Simulation summary

Q: What does r2SCAN+rVV10 give for Pm-3m KTaO3(100) on I-42d MgGeP2(001)?
A: The shortest nearest-neighbour distance across the interface is 1.89 Å.

Task: estimate the DFT-r2SCAN result for MnAu6Sn (C2/m).
Answer: DOS(EF) 0.30 per eV per atom

Q: What does DFT-r2SCAN give for Au5In (Cmmm)?
A: The mean atoms-in-molecules (AIM) charge on Au is -0.19 e and the mean atoms-in-molecules (AIM) charge on In is 0.95 e.

Q: What does r2SCAN+rVV10 give for BaSn2S5 (Pccn)?
A: The conduction-band effective mass along b is 0.34 m0, the me*[100] is 0.40 m0 and the electron effective mass along the c axis is 1.2 m0.

Task: estimate the DFT-r2SCAN result for Ti4SbAsN2 (P-6m2).
Answer: modulus of rigidity 75.9 GPa, Young's modulus 198 GPa, Poisson's ratio 0.31, ρ_calc 6.32 g/cm^3, modulus of hydrostatic compression 172 GPa and universal anisotropy index A^U 0.87

Task: estimate the DFT-r2SCAN result for SrIr2Al3 (Cmcm).
Answer: Fermi-level DOS projected onto Sr 4d orbitals (per eV per Sr atom) 0.43, Fermi-level DOS projected onto Ir 5d orbitals (per eV per Ir atom) 0.37 and Fermi-level DOS projected onto Al 3p orbitals (per eV per Al atom) 0.26

Q: What does DFT-PBEsol give for InAl4P4Sb (Imm2)?
A: The lowest optical-branch frequency at the BZ center (negative for an imaginary mode) is 41.68 cm^-1.

Q: What does DFT-PBEsol give for Cs2Ga2BrCl5 (P1) (+2% biaxial strain in the (001) plane)?
A: The cell volume per atom is 36 Å^3/atom.